Calculated properties

- Sr3Cu2O5 (space group Immm), (110) facet, terminated by 2 O over Sr3Cu2O3, from the bulk band edges: HSE06 E_vac − E_VBM 5.97 eV
- LaY(BO3)2 (space group P21/c), (110) surface: r2SCAN E_vac − E_VBM 6.00 eV
- orthorhombic LaTaO4, (010) facet, terminated by O over La, from the bulk band edges: r2SCAN E_vac − E_VBM 6.45 eV
- ordered GaP0.5As0.5 (space group P21/m), (010) facet, 5.9 Å film: r²SCAN+SOC E_vac − E_VBM 5.07 eV